Calculated properties

Compound, Symmetry, System, Functional, Remark, Result
antiperovskite Ca3BiN, -, -, DFT (r2SCAN), -, average phonon frequency of the Ca atoms 180 cm-1; average phonon frequency of the Bi atoms 73 cm-1; average phonon frequency of the N atoms 362 cm-1
Tb2Ni2In, "P4/mbm, tetragonal", -, DFT (r2SCAN), -, (ρλ)_max (worst transport axis) 17.4 ×10⁻¹⁶ Ω m²
Ta2MoOs, "Fm-3m, cubic", -, DFT (PBEsol), -, formation energy per atom -0.4 eV atom⁻¹
YNiAl, P-62m, -, DFT (r2SCAN), -, Drude plasma frequency 4.02 eV; RMS Fermi velocity 3.79 ×10⁵ m/s; electrical resistivity times electron MFP 12.6 ×10⁻¹⁶ Ω m²; minimum plasma frequency 3.30 eV; largest principal plasma frequency 5.16 eV; ρλ product along the best axis 8.18 ×10⁻¹⁶ Ω m²
AgSnSeF, "P4/nmm, tetragonal", p-type transport, r²SCAN + spin-orbit coupling, "The undoped crystal's own electrons and holes change the coefficient by 10 μV/K or more up to 10¹⁸ per cm³ at 900 K, and the second set's often at heavier doping and lower temperature too. Those values hang on the gap, and on giving electrons and holes the same relaxation time. r2SCAN usually makes a gap too narrow. HSE06 gives these bands a gap of 1.60 eV", Seebeck coefficient α for a doping density of 1e+18/cm³ at 900 K 666 uV/K; Seebeck coefficient α for a doping density of 1e+19/cm³ at 900 K 541 uV/K; Seebeck coefficient α for a doping density of 1e+20/cm³ at 900 K 344 uV/K; Seebeck coefficient α for a doping density of 1e+21/cm³ at 900 K 145 uV/K
Rb3MoBr6, "P21/c, monoclinic", -, r²SCAN+U+rVV10, -, computed Eg (direct) 3.45 eV
LaNi2SnAs, "P4/nmm, tetragonal", -, DFT (r2SCAN), -, computed band gap with SOC 0.00 eV
Rb2CuNiO4, "Fdd2, orthorhombic", -, r²SCAN+U, -, Bader partial charge averaged over Rb sites 0.87 e; Bader partial charge averaged over Cu sites 1.17 e; Bader partial charge averaged over Ni sites 1.29 e; Bader partial charge averaged over O sites -1.05 e